Stillinger-Weber (force field) gives Cd4ZnS3Te2 in Cm a volume of the unit cell of 543.2 Å³ and a number of formula units Z of 2.

r²SCAN predicts that Hf3 S1 Se2 in P4/mmm has a volume of the conventional unit cell (Z = 1) of 135.5 Å³.

GGA-PBEsol gives intermetallic Cr3Pt4Cu in P4/mmm (remark: not the ground state) a unit cell volume (Z = 1) of 105.4 Å³.

MACE-MPA-0 (machine-learned potential) gives In2GaAs3 (indium gallium arsenide) in P3m1 a volume of the unit cell (12 atoms) of 333.5 Å³.

r²SCAN predicts that ZnO (zinc oxide) in I4/m has a volume of the conventional unit cell of 225.8 Å³, a number of atoms in the cell of 16 and a volume per atom of 14.12 Å³.

GGA-PBEsol gives intermetallic NiPd2In3 in P3m1 a cell volume of 107.2 Å³, a number of formula units Z of 1 and a volume per atom of 17.87 Å³.

GGA-PBE predicts that Fe3 Li2 O8 Te1 in P63mc has a cell volume (Z = 2) of 303.6 Å³.

r2SCAN+rVV10 gives Ge1 Se1 Te1 in C2/m a volume of the unit cell of 348.0 Å³ and a number of atoms in the cell of 12.

GGA-PBE gives K2BaOsO6 (potassium barium osmium oxide) in P21/c a volume of the conventional unit cell of 344.6 Å³, a number of atoms in the cell of 20 and a volume per atom of 17.23 Å³.

rigid-ion Morse (force field) predicts that LiAlO2 (lithium aluminum oxide) in R-3m has a unit cell volume (hexagonal axes, Z = 3) of 119.4 Å³ and a volume per atom of 9.949 Å³.

GGA-PBEsol predicts that N3 P1 Zn2 in Cmce has a cell volume V of 481.7 Å³, a number of atoms in the cell of 48 and a volume per atom of 10.04 Å³.

LDA predicts that Nd3Ni13B2 in P6/mmm has a unit cell volume of 222.5 Å³ and a number of formula units Z of 1.

r²SCAN predicts that Ru in Fm-3m has a cell volume V of 54.24 Å³, a number of atoms in the cell of 4 and a volume per atom of 13.56 Å³.

LDA gives As2 Cu1 Ga3 Se2 in P-4m2 a cell volume of 173.6 Å³, a number of formula units Z of 1 and a volume per atom of 21.70 Å³.

r²SCAN gives intermetallic Nb4Mn6ZnAl in P-3m1 a unit cell volume (12 atoms) of 177.8 Å³.

r2SCAN+rVV10 gives LaAc2O4Br in P4/mmm a conventional cell volume of 167.0 Å³ and a number of atoms in the cell of 8.